First-principles data

Hf₃Zr₃As₃P₂N (Cm, #8) / DFT (PBEsol) / enthalpy of formation -1.32 eV/atom
KZn₄Sb₃O₁₂ (R3, #146) / DFT (r2SCAN) / enthalpy of formation -1.68 eV/atom
Ca₆PoSe₅ (C2/m, #12) / r2SCAN+rVV10 / average net Bader charge per Ca atom 1.49 e / average net Bader charge per Po atom -1.39 e / average net Bader charge per Se atom -1.51 e
AgGaSnO₄ (I-4, #82) / DFT (r2SCAN) / effective mass of electrons 0.31 mₑ
HgSiF6 (R-3) / DFT (r2SCAN) / calculated minimum direct band gap with spin-orbit coupling 3.91 eV
NaPdZn (P4122) / DFT (r2SCAN) / magnetic moment per atom 0.00 μ_B/atom
BaBi₂O₄ (C2/m, #12), O self-interstitial (Oᵢ), in the growth that favours it most / r2SCAN+rVV10 with HSE06 band edges (remark: further charges may be stable) / defect formation energy ΔHD,q (q = 0, EF = EV) 1.25 eV / defect formation energy ΔHD,q (q = -1, EF = EV) 3.17 eV / defect formation energy ΔHD,q (q = -2, EF = EV) 5.22 eV
CaZr₄O₄ (P2/m, #10) / DFT (r2SCAN) / volumetric mass density 5.23 g/cc / energy relative to competing phases 175 meV/atom / cohesive energy of the solid 6.52 eV/atom / Fermi-level density of states 0.28 per eV per atom
YPd₂Zn (P6₃/mmc, #194) / hybrid DFT (HSE06) / near-Fermi-level density of states (DOS, window half-width ≈ 0.2 eV) 0.370 states/eV per atom
Mo₆AgSe₈ (R-3, #148) / DFT (r2SCAN) / near-Fermi-level density of states (DOS, window half-width ≈ 0.4 eV) 0.547 states/eV per atom
LiZnH₃ (P2₁/m, #11) / hybrid DFT (HSE06) / calculated bandgap 4.54 eV
GeSbAs₂ (Cm, #8) / DFT (PBEsol) (remark: without LO-TO splitting) / highest phonon wavenumber at q = 0 (without LO–TO splitting) 204 cm-1
CrFe₅Ni (R3m, #160) / DFT (PBEsol) / enthalpy of formation 0.09 eV/atom
Mg₇Zr (Fm-3m, #225) / DFT (r2SCAN) / shear elastic modulus 19.1 GPa / Young's modulus 50.5 GPa / Poisson's ratio 0.32 / volumetric mass density 2.40 g/cc / bulk modulus 46.4 GPa / universal elastic anisotropy index 7.0
silver carbonate (P2₁/m, #11), +1.5% biaxial strain in the (010) plane, other dimensions held / DFT (r2SCAN) / lowest q = 0 optical phonon frequency ν_opt (minus sign if imaginary) 12.28 cm-1
TiTaCu₂Si₄ (P4mm, #99) / DFT (r2SCAN) / Fermi-level density of states 0.17 per eV per atom
amorphous 62.4In₂O₃–29.1WO₃–8.5Al₂O₃ (mol%) / r2SCAN+rVV10 (remark: a learned potential made the glass; this method failed its lab check; its conductivities tend to be low) / thermal conductivity at 100 K from Allen-Feldman theory 0.381 W/(m·K) / thermal conductivity at 150 K from Allen-Feldman theory 0.500 W/(m·K) / thermal conductivity at 200 K from Allen-Feldman theory 0.583 W/(m·K) / thermal conductivity at 250 K from Allen-Feldman theory 0.640 W/(m·K) / thermal conductivity at 400 K from Allen-Feldman theory 0.729 W/(m·K) / thermal conductivity at 500 K from Allen-Feldman theory 0.757 W/(m·K)
RhGeTe₃ (R-3, #148) / hybrid DFT (HSE06) / calculated bandgap 0.60 eV
Pd3P on 6H-SiC(000-1) / r2SCAN with HSE06 band edges (remark: this method failed its lab check) / Schottky barrier height for electrons 0.83 eV / Schottky barrier height for holes 2.08 eV
Y₃InS₆ (Pnnm, #58) / DFT (r2SCAN) (remark: without LO-TO splitting) / highest phonon wavenumber at q = 0 (without LO–TO splitting) 397 cm-1
ZnHgTe₂ (P3m1, #156) / DFT (r2SCAN) / volumetric mass density 6.778 g/cc / nearest-neighbor distance averaged over all atoms 2.704 angstrom / lattice constant a 4.467 angstrom / c-axis length 7.390 angstrom / average of the 4 shortest interatomic distances from the Zn site 2.689 angstrom
BaTe2F10 (C2/c), interstitial F, in the growth that favours it most / r2SCAN+rVV10 with HSE06 band edges / defect formation energy ΔHD,q (q = 0, EF = EV) 0.68 eV / defect formation energy ΔHD,q (q = -1, EF = EV) 3.80 eV
CoIrGa₂ (Fm-3m, #225), no spin / r2SCAN+rVV10 / volumetric mass density 12.75 g/cc / cohesive energy of the solid 4.97 eV/atom / Fermi-level density of states 0.532 per eV per atom
I-42m Ag2BaGeS4(001) on F-43m SiC(100) / r2SCAN+rVV10 / shortest distance across the interface 1.78 angstrom